DFT results

We ran DFT-HSE06 on GaAl2As3 in Cc and found that its computed Eg is 2.08 eV.
We ran r2SCAN+U on Cu₂F₅Ni in Cmcm and found that its DOS(EF) is 0.32 per eV per atom.
When AuBaCa₂Sr in P4/mmm is calculated with DFT-r2SCAN, the resistivity–mean free path product along the worst axis is 32.7 ×10⁻¹⁶ Ω m².
When a (110)-oriented surface of CoGaLiTa in F4̄3m (8.3 Å thick film) is calculated with r2SCAN+rVV10, the computed Eg is 0.00 eV.
When Sr2PtCu in R3m is calculated with optB86b-vdW, the ΔHf is -0.48 eV atom⁻¹.
When a (100) film of Al₂GaLaPd (t_film ≈ 9 Å, surface ∥ parent {100}_tet, Si replacing the outermost Al) is calculated with DFT-PBEsol, the work function is 3.86 eV.
When B₄FeW in P6̄m2 is calculated with DFT-r2SCAN, the volume-normalised absorption cross-section of a small spherical particle in water over 400–700 nm is 13 μm²/μm³ and the volume-normalised absorption cross-section of a small spherical particle in water over 700–1350 nm is 5.7 μm²/μm³.
When C₈H₁₂N₂NiO₄S₂ in P2₁ is calculated with r2SCAN+rVV10, the exfoliation energy is 13.6 meV Å⁻², the layer exfoliation energy (ΔE_exf) is 14 meV atom⁻¹, the rigid-layer exfoliation energy is 17.4 meV Å⁻² and the single-layer ionization energy (IE) is 5.17 eV.
When YPt2In7 in I4/mmm is calculated with DFT-r2SCAN, the Pt–In nearest-neighbor distance is 2.73 Å, the distance between nearest indium atoms is 3.12 Å and the Y–In nearest-neighbor distance is 3.24 Å.
We ran DFT-r2SCAN on YFe4Ge2 in P42/mnm and found that its average vibrational frequency of the yttrium atoms is 145 cm⁻¹, its average vibrational frequency of the iron atoms is 184 cm⁻¹ and its average vibrational frequency of the germanium atoms is 185 cm⁻¹.
When AsIn₄P₃ in I4̄2m (temperature: 300) is calculated with r2SCAN+rVV10, the highest principal lattice thermal conductivity (LTC) at room temperature from an r2SCAN phonon BTE calculation is 39.95 W/(m·K), the r2SCAN-BTE orientationally averaged lattice thermal conductivity at room temperature in the isotopically pure limit is 39.15 W/(m·K), the τ_4ph⁻¹/τ_tot⁻¹ for heat-carrying modes (r2SCAN-BTE, T = 300 K) is 28.0 %, the phonon MFP at 50% of cumulative κL at room temperature from the Boltzmann transport equation with r2SCAN is 837.3 nm, the κ_lat along the a axis at room temperature from the phonon Boltzmann equation in r2SCAN is 39.95 W/(m·K) and the b-axis lattice thermal conductivity at room temperature from the Boltzmann transport equation with r2SCAN is 39.95 W/(m·K).
When tetragonal ZnAl₂Te₄(100) deposited on cubic TiPtSn(100) is calculated with r2SCAN+rVV10, the interfacial work of separation is 1.09 J/m^2, the minimum interfacial distance is 2.50 Å and the interface dipole Δ is 0.74 eV.
When 1T-vanadium ditelluride ((0001) biaxial strain, ε = -1.5%) is calculated with MS0, the magnetic moment per atom is 0.46 μB/atom.
We ran DFT-HSE06 on Ge₄La₂Mn₂NiPd in C222 and found that its magnetic moment per atom is 0.88 μB/atom.
When the Ga 2p core level of gallium antimonide-I (reference: gallium, in space group 64) is calculated with DFT-r2SCAN, the BE relative to the VBM is 1116.82 eV, the BE shift is 0.42 eV, the initial-state contribution to the binding energy shift is 0.04 eV and the final-state contribution to the core-level shift is 0.38 eV.
When YPd4CuGa2 in R-3m is calculated with DFT-r2SCAN, the DOS(EF) is 0.45 per eV per atom.